compound, space group, functional, result
HfSn3S4Se4, Cm, r2SCAN+D3(BJ), unit-cell volume (24 atoms) 593.6 Å³; volume per atom 24.73 Å³
SrCaNBr, R-3m, r²SCAN, "unit-cell volume (hexagonal axes, Z = 6) 536.9 Å³"
Mn3FePt12, P4/mmm, PET-OMat-S (machine-learned potential), unit-cell volume (16 atoms) 240.9 Å³
Ba4Bi2Se, I4/mmm, mBEEF, unit-cell volume (Z = 2) 667.2 Å³
Pb5SnS6, P4/mmm, HISS, unit-cell volume 312.3 Å³; number of atoms in the cell 12
zinc blende boron arsenide, -, PET-OMAD-S (machine-learned potential), unit-cell volume (8 atoms) 109.1 Å³
Cd (cadmium metal), I4/mmm, PBEsol, unit-cell volume (2 atoms) 42.76 Å³
Ag4SiGeO6, Cm, MACE-MPA-0 (machine-learned potential), unit-cell volume (24 atoms) 346.3 Å³
LiBa24N8F23, Cm, r2SCANh, unit-cell volume (112 atoms) 2567 Å³
Sr2B5O9(OH)·H2O, P1, r²SCAN, unit-cell volume 419.6 Å³; number of formula units Z 2
perovskite barium tin oxide, -, r²SCAN, unit-cell volume 70.72 Å³; number of atoms in the cell 5
Fe5Co4Al, P4/mmm, r²SCAN, unit-cell volume 116.8 Å³; number of atoms in the cell 10; volume per atom 11.68 Å³
SmPt4In, F-43m, r²SCAN, unit-cell volume (24 atoms) 443.0 Å³
CsNi2Se2, I4/mmm, r2SCAN+rVV10, unit-cell volume (10 atoms) 221.2 Å³
Ga3AlN4, I-42m, PET-OMAD-S (machine-learned potential), unit-cell volume 178.4 Å³; number of formula units Z 2
GeTaN3, R-3, r²SCAN, "unit-cell volume (hexagonal axes, 30 atoms) 319.2 Å³; volume per atom 10.64 Å³"